Calculated properties

crystal & symmetry & method & remark & result & expt. \\
\hline
Cr$_{5}$VO$_{10}$ & P$\bar{1}$ & r²SCAN+U & - & largest local moment 2.29 Bohr magnetons; saturation magnetic polarisation J$_{s}$ 0.00 T; energetic preference for ferromagnetism over the lowest-lying alternative ordering -6.4 meV per magnetic atom & - \\
Pd16Se7 & I-43m & HSE06 & - & largest local moment 0.29 Bohr magnetons; saturation magnetic polarisation J$_{s}$ 0.09 T & - \\
Fe$_{3}$B$_{4}$ & Immm & r2SCAN & - & largest local moment 1.82 Bohr magnetons; saturation magnetic polarisation J$_{s}$ 0.00 T; abs(P(E$_{F}$)) 0.00 %; energetic preference for ferromagnetism over the lowest-lying alternative ordering -12 meV per magnetic atom & - \\
TlCa$_{2}$IrO$_{6}$ & C2/m & r2SCAN & - & largest local moment 0.77 Bohr magnetons; saturation magnetic polarisation J$_{s}$ 0.00 T; energetic preference for ferromagnetism over the lowest-lying alternative ordering -18 meV per magnetic atom & - \\
FeGeS2 & P21/m & r²SCAN+rVV10 & - & largest local moment 3.03 Bohr magnetons; saturation magnetic polarisation J$_{s}$ 0.00 T; energetic preference for ferromagnetism over the lowest-lying alternative ordering -216 meV per magnetic atom & - \\
Mo$_{3}$As$_{5}$ & Pm & r²SCAN+rVV10 & - & largest local moment 0.36 Bohr magnetons; saturation magnetic polarisation J$_{s}$ 0.00 T; abs(P(E$_{F}$)) 0.00 %; energetic preference for ferromagnetism over the lowest-lying alternative ordering -5 meV per magnetic atom & - \\
Cr$_{3}$Ti$_{2}$S$_{6}$ & R$\bar{3}$ & r2SCAN & - & largest local moment 3.04 Bohr magnetons; saturation magnetic polarisation J$_{s}$ 0.72 T; abs(P(E$_{F}$)) 23 %; energetic preference for ferromagnetism over the lowest-lying alternative ordering 21 meV per magnetic atom & - \\
CuAu$_{2}$O$_{4}$ & Fddd & r2SCAN & - & largest local moment 0.58 Bohr magnetons; saturation magnetic polarisation J$_{s}$ 0.00 T; energetic preference for ferromagnetism over the lowest-lying alternative ordering -20 meV per magnetic atom & - \\
SrLa & P2/c & r2SCAN & - & largest local moment 0.42 Bohr magnetons; saturation magnetic polarisation J$_{s}$ 0.00 T; abs(P(E$_{F}$)) 0.00 %; energetic preference for ferromagnetism over the lowest-lying alternative ordering -50 meV per magnetic atom & - \\
HoTi$_{3}$Sn & I4/mmm & r2SCAN & 4f moments left out; the magnetic order is undecided & largest local moment 0.65 Bohr magnetons; saturation magnetic polarisation J$_{s}$ 0.14 T; abs(P(E$_{F}$)) 6 % & - \\
NiAl$_{2}$GeO$_{6}$ & R3 & PBE0 & the magnetic order is undecided & largest local moment 1.70 Bohr magnetons; saturation magnetic polarisation J$_{s}$ 0.00 T; energetic preference for ferromagnetism over the lowest-lying alternative ordering 0.0 meV per magnetic atom & - \\
In2MoO5 & C2/c & HSE06 & - & largest local moment 1.05 Bohr magnetons; saturation magnetic polarisation J$_{s}$ 0.00 T; energetic preference for ferromagnetism over the lowest-lying alternative ordering -13 meV per magnetic atom & - \\
Fe3Rh & I4/mmm & revTPSS & the magnetic order is undecided & largest local moment 2.46 Bohr magnetons; saturation magnetic polarisation J$_{s}$ 0.70 T; abs(P(E$_{F}$)) 1 % & Fe0.75Rh0.25 (alloy): saturation moment per atom = 2.39 μB (0 K) \\
Sr$_{3}$MnO$_{5}$ & I4/mmm & r²SCAN+U & - & largest local moment 2.41 Bohr magnetons; saturation magnetic polarisation J$_{s}$ 0.00 T; energetic preference for ferromagnetism over the lowest-lying alternative ordering -6 meV per magnetic atom & - \\
Li$_{2}$FeI$_{4}$ & P$\bar{4}$2m & r2SCAN & - & largest local moment 3.48 Bohr magnetons; saturation magnetic polarisation J$_{s}$ 0.00 T; energetic preference for ferromagnetism over the lowest-lying alternative ordering -3 meV per magnetic atom & - \\
Sc$_{2}$HfN & P6$_{3}$/mmc & r2SCAN & - & largest local moment 0.12 Bohr magnetons; saturation magnetic polarisation J$_{s}$ 0.00 T; abs(P(E$_{F}$)) 0.00 %; energetic preference for ferromagnetism over the lowest-lying alternative ordering -15 meV per magnetic atom & - \\
Co$_{6}$RhPt & Pmma & r2SCAN & - & largest local moment 2.04 Bohr magnetons; saturation magnetic polarisation J$_{s}$ 1.53 T; abs(P(E$_{F}$)) 63 %; energetic preference for ferromagnetism over the lowest-lying alternative ordering 83 meV per magnetic atom & - \\
Th$_{5}$Pt$_{4}$Cd & Pmmm & r2SCAN & - & largest local moment 0.11 Bohr magnetons; saturation magnetic polarisation J$_{s}$ 0.00 T; abs(P(E$_{F}$)) 0.00 %; energetic preference for ferromagnetism over the lowest-lying alternative ordering -42 meV per magnetic atom & - \\
AuRhS$_{2}$ & Pmmm & r2SCAN & the magnetic order is undecided & largest local moment 0.18 Bohr magnetons; saturation magnetic polarisation J$_{s}$ 0.00 T; abs(P(E$_{F}$)) 0.00 %; energetic preference for ferromagnetism over the lowest-lying alternative ordering -3 meV per magnetic atom & - \\
Magnéli phase tetravanadium heptoxide & - & r²SCAN+U+rVV10 & - & largest local moment 1.42 Bohr magnetons; saturation magnetic polarisation J$_{s}$ 0.63 T; energetic preference for ferromagnetism over the lowest-lying alternative ordering 8 meV per magnetic atom & - \\
InVO3 & P63mc & r²SCAN+U & the magnetic order is undecided & largest local moment 1.51 Bohr magnetons; saturation magnetic polarisation J$_{s}$ 0.39 T; energetic preference for ferromagnetism over the lowest-lying alternative ordering -1 meV per magnetic atom & - \\
Ti$_{3}$Sb$_{2}$S$_{8}$ & R$\bar{3}$m & HSE06+D3 & the magnetic order is undecided & largest local moment 0.77 Bohr magnetons; saturation magnetic polarisation J$_{s}$ 0.08 T; energetic preference for ferromagnetism over the lowest-lying alternative ordering 0.0 meV per magnetic atom & - \\
U4Co4GaAl & P2/m & r2SCAN & - & largest local moment 0.70 Bohr magnetons; saturation magnetic polarisation J$_{s}$ 0.00 T; abs(P(E$_{F}$)) 0.00 % & - \\
V$_{3}$(BO$_{3}$)$_{2}$ & R$\bar{3}$ & HSE06 & - & largest local moment 2.27 Bohr magnetons; saturation magnetic polarisation J$_{s}$ 0.00 T; energetic preference for ferromagnetism over the lowest-lying alternative ordering -336 meV per magnetic atom & - \\